Simulation summary

| compound | space group | method | volume of the conventional unit cell [Å³] | number of atoms in the cell | volume per atom [Å³] |
|---|---|---|---|---|---|
| tetragonal Ga16Co3Eu4 | P4/mmm | PBE+U | 429.9 | 23 | 18.69 |